First-principles data

With PBEsol+DMFT, we obtain for Sn2VMo2Se10 (P-3m1, no. 164) an electronic heat capacity coefficient γ of 39.51 mJ/(mol K²).

With PET-OMAD-S (machine-learned potential), we obtain for SrAl2H2 (P-3m1, no. 164) a lowest optical phonon at the zone centre (negative if imaginary) of 138.3 cm⁻¹, a mean linear thermal expansion coefficient at 300 K of 22.64 10⁻⁶/K, a mean Grüneisen parameter at 300 K of 1.423, a heat capacity at constant pressure at 300 K of 88.50 J/(mol K) and an entropy at 298.15 K of 103.45 J/(mol K).

Calculations on SrNi2Zn (R-3m, no. 166) with r²SCAN yield an energy above hull of 0.0 meV/atom, a cohesive energy of 3.31 eV/atom, a states at Fermi level of 0.52 per eV per atom, an unenhanced Sommerfeld coefficient of 4.92 mJ/(mol K²) and a density of 5.83 g/cm³.

With r²SCAN, we obtain for orthorhombic URe2 an energy above hull of 0.0 meV/atom, a cohesive energy of 6.88 eV/atom, a states at Fermi level of 1.19 per eV per atom, an unenhanced Sommerfeld coefficient of 8.40 mJ/(mol K²), a density of 18.57 g/cm³ and a formation energy with spin-orbit coupling of -0.077 eV/atom.